First-principles data

## Fe3Al2 in I41/amd
r2SCAN results
energy above the convex hull of competing phases: 50 meV atom⁻¹
electronic DOS g(E_F): 0.43 per eV per atom

## tetragonal NaBiS2 in I41/amd
PET-OMat-S (machine-learned potential) results
ΔH_f: -0.73 eV atom⁻¹

## GeH4 in C2/c
G0W0+BSE results
binding energy of the lowest Q = 0 exciton: 0.817 eV
optical reflectivity at a wavelength of 589 nm: 12.21 %
real part of the complex refractive index at 589 nm: 2.074

## Ca4Se3S in P2/c
r²SCAN+rVV10 results
hole effective mass m_h* normal to the (001) plane: 0.76 m₀
hole effective mass along [010]: 0.80 m₀
a-axis hole effective mass: 0.81 m₀

## LaCr4Se8 in R-3m, at 300 K
r2SCAN results
remark: metallic, and in good metals electrons carry most of the heat; the lattice part leaves out scattering by electrons, so may be too high
a-axis κ_ph within one 100 nm crystallite: 2.3 W/m·K
lattice thermal conductivity along the b axis within a single 100 nm grain: 2.3 W/m·K
κ_L along c in a single 100 nm grain: 0.91 W/m·K

## tetragonal Ba2ScGaSnO3 in P4/nmm
r2SCAN results
energy above the convex hull of competing phases: 16 meV atom⁻¹
electronic DOS g(E_F): 0.06 per eV per atom

## monoclinic NbFe3Al2 in C2/m
r2SCAN results
worst-axis resistivity scaling figure of merit ρ_0 × λ: 54.3 ×10⁻¹⁶ Ω m²

## orthorhombic Rh2Si in Pnma
r2SCAN results
phonon energy at which the cumulative resistivity at 77 K reaches 50% of its total: 15 meV

## hexagonal Sc3NiGa2Al3 in P-62m
HSE06 results
remark: doubtful: it includes the strain energy of another functional's geometry
ΔH_f: -0.76 eV atom⁻¹

## diamond-cubic Ge in Fd-3m, defect pair of a substitutional N dopant and a substitutional Bi dopant (N_Ge–Bi_Ge)
r2SCAN results
binding energy (positive if bound) for Bi_Ge^+ + N_Ge^- → (Bi_Ge-N_Ge)^0: 1.37 eV

## cubic Ca3PBr3 in Pm-3m, uniaxial strain ε = -1% along [001]
PBEsol results
lowest optical phonon frequency at Γ (imaginary shown as negative): 35.09 cm-1
average high-frequency dielectric constant: 5.221
direction-averaged n(0): 2.285

## InAlO3 in R3c
PBEsol results
direction-averaged n(0): 2.064

## rhombohedral Ac2NiCoO6 in R-3
r²SCAN+U results
Co quadrupolar coupling constant C_Q (absolute value): 122 MHz
Co NQR frequency ν_NQR (highest line): 26.1 MHz
EFG V_zz (Ac): 3.49 ×10²¹ V/m²
EFG asymmetry parameter η at the Ac site: 0.00
EFG V_zz (O): 11.1 ×10²¹ V/m²
EFG asymmetry parameter η at the O site: 0.12

## double perovskite Sr2TmSbO6, calculated at 600 K
r2SCAN results
κ_L: 2.0 W/m·K
isotopically pure κ_ph: 2.0 W/m·K
lattice thermal conductivity at a grain size of 100 nm: 1.7 W/m·K
lattice heat diffusivity: 0.72 mm²/s
C_V/V: 2.83 MJ/(m³ K)
heat-capacity-weighted relative anharmonic linewidth (% of phonon frequency): 5.5

## CaY2Si2S8 in Cc
r2SCAN results
Pugh ratio (K/G): 2.67
longitudinal wave speed c_L: 4.76 km s⁻¹
shear-wave speed c_s: 2.38 km s⁻¹
Debye sound velocity v_D: 2.67 km s⁻¹
Debye temperature: 282 K
κ_L,min: 0.67 W/m·K

## Hf3FeZn2 in Cmmm
r2SCAN results
Hf-5d N(E_F) per eV per Hf atom: 0.74
Fe-3d N(E_F) per eV per Fe atom: 0.41
Zn-3d N(E_F) per eV per Zn atom: 0.017

## monoclinic Pb2HgSnTe4 in P2/m
WC results
ΔH_f: -0.29 eV atom⁻¹

## orthorhombic Li3BaSr2BiSb2 in Amm2
r²SCAN+rVV10 shifted to the HSE06 gap results
zero-frequency electronic refractive index: 3.00
optical dielectric constant: 9.02
real part of the complex refractive index at 589 nm: 3.92
Δn(λ → ∞): 0.008
589 nm birefringence: 0.052
absorption threshold for vertical transitions at α = 1 μm⁻¹: 1.61 eV

## orthorhombic PbYCuS3 in Pnma
r2SCAN results
shear elastic modulus: 30.7 GPa
modulus of elasticity in tension: 78.6 GPa
lateral contraction ratio ν: 0.28
crystallographic density D_x: 5.79 g/cc
bulk modulus under hydrostatic loading: 58.8 GPa
A_U: 0.43
lab value: PbYCuS3 (orthorhombic): density = 5.818 g/cm³ (calculated from X-ray cell)

## orthorhombic Sr3Ni4Si4 in Immm
r2SCAN results
absorption cross section per unit volume of a small sphere in water from 400 to 700 nm: 29 μm²/μm³
absorption cross section per unit volume of a small sphere in water from 700 to 1350 nm: 6.8 μm²/μm³

## amorphous C75H25 at 1.807 g/cm³
r²SCAN+rVV10 results
remark: a learned potential made the glass; this method failed its lab check; its conductivities tend to be low
thermal conductivity at 300 K from Allen-Feldman theory: 1.15 W/m·K
thermal diffusivity coefficient at 300 K: 0.715 mm²/s

## tetragonal Fe4AgAl5 in P4/mmm
r²SCAN+SOC results
Ag orbital moment for magnetization along the c axis: 0.003 μ_B
orbital moment per Ag atom (M ∥ a): 0.005 μ_B

## tetragonal Mg3Rh4Ge in I4/mmm
r2SCAN results
mean atomic volume: 14.2 Å3/atom

## tetragonal Sc2ZrZn2 in P4/mbm
r2SCAN results
average Bader volume of Sc: 12.5 Å3
average Bader volume of Zr: 24.4 Å3
average Bader volume of Zn: 25.1 Å3